First-principles data

Sc2VO4(AsO4) (space group I-4m2)
functional: DFT (r2SCAN)
elastic constant (C11): 274 GPa
elastic constant (C12): 70.5 GPa
elastic constant (C13): 114 GPa
elastic constant (C33): 344 GPa
elastic constant (C44): 55.0 GPa
elastic constant (C66): 36.1 GPa

KNiRuBr6 (space group P312)
functional: r²SCAN+U+rVV10
volume: 29 Å³/atom

Ba3OS2 (space group C2/c)
functional: r²SCAN+rVV10
nearest neighbours (Ba–O): 2.44 Å
nearest neighbours (Ba–S): 3.13 Å

Mg2CoNpO6 (space group R3)
functional: r²SCAN+U
sizes of spin moments (with spin-orbit coupling, Co): 2.58 μB
sizes of spin moments (with spin-orbit coupling, Np): 1.07 μB
net spin moment (with spin-orbit coupling): 3.94 μB per formula unit